First-principles data

compound; space group; system; experiment; functional; result
InNH2; P3m1, #156; -; -; r2SCAN+D3(BJ); theoretical lowest direct bandgap 2.284 eV
ordered Cd2Sn0.5Si0.5O4; F-43m, #216; -; -; HSE06; theoretical lowest direct bandgap 2.217 eV
Mg2Sc2O5; P63/mmc, #194; -; -; r2SCANh; theoretical lowest direct bandgap 4.879 eV
SrCO3; R3m, #160; -; -; DD-r2SCANH; theoretical lowest direct bandgap 8.445 eV
BaTa2As2O11; R-3m, #166; -; -; HSE06; theoretical lowest direct bandgap 4.435 eV
Na2UF8; I4/mmm, #139; +3.6% biaxial strain in the (001) plane, other dimensions held; -; DD-r2SCANH; theoretical lowest direct bandgap 8.479 eV
KCl2; C2/m, #12; -; -; HSE06+D3(BJ); theoretical lowest direct bandgap 3.856 eV
GeSiC2; R3m; at 20 GPa; -; HSE06; theoretical lowest direct bandgap 2.890 eV
ilmenite-type LiNbO3; R-3; +0.5% biaxial strain in the (0001) plane; unstrained LiNbO3 (R3c): smallest direct gap = 4.3 eV (single crystal, 298 K, direct transition); DD-RSH-CAM; theoretical lowest direct bandgap 6.898 eV
Sn3Pb3S2Te4; Pm, #6; +1% uniaxial strain along [100]; -; HSE03; theoretical lowest direct bandgap 0.240 eV
In5AlP4As2; P3m1; +2% biaxial strain in the (11-20) plane; -; HSE06; "theoretical lowest direct bandgap 0.696 eV; ΔE vs. the undeformed cell 8.600 meV/atom; half-trace of the in-plane stress tensor (compression negative) 2.637 GPa"
ZnO2; Pa-3; +3% biaxial strain in the (001) plane, other dimensions held; -; RS-DDH; theoretical lowest direct bandgap 5.232 eV
AlB4N5; I-4, #82; at 4 GPa; -; GFN1-xTB (tight binding); theoretical lowest direct bandgap 4.946 eV
CsAgMgTe2; I-4m2, #119; +3% uniaxial strain along [100]; -; B3LYP; theoretical lowest direct bandgap 2.815 eV
Si3Ge2Sn; I-4m2, #119; at 1 GPa; -; HSE06; theoretical lowest direct bandgap 0.775 eV
ordered Mg2PCl0.5I0.5; R-3m, #166; -; -; HSE06; theoretical lowest direct bandgap 2.442 eV
Al3BP3As; Pmm2, #25; +1% biaxial strain in the (001) plane; -; ωB97X; theoretical lowest direct bandgap 6.099 eV
Sc4Al3N7; R3m, #160; -; -; HSE12s; "theoretical lowest direct bandgap 2.728 eV; hole conductivity effective mass (directional harmonic mean) 0.456 m0"
C6H10Cl4N4Sn; P-1; -; -; HSE06+D3; theoretical lowest direct bandgap 2.568 eV
ordered SrTe0.75S0.25; Pm-3m, #221; -; -; r2SCAN; theoretical lowest direct bandgap 2.269 eV
K3Br2Cl; Cmcm, #63; -; -; TASK; theoretical lowest direct bandgap 7.945 eV
Mg2ZrTiO6; R3; +3% biaxial strain in the (11-20) plane, other dimensions held; -; GLLB-SC; theoretical lowest direct bandgap 5.973 eV
CdSe; I-43m, #217; -; CdSe (hexagonal, P63mc): band gap = 1.7 eV; GW (G0W0 from HSE06); "theoretical lowest direct bandgap 2.411 eV; median optical transition energy 6.272 eV"
ordered Sn0.5Ge0.5S0.5Se1.5; P21/m, #11; -; -; HSE12; theoretical lowest direct bandgap 1.302 eV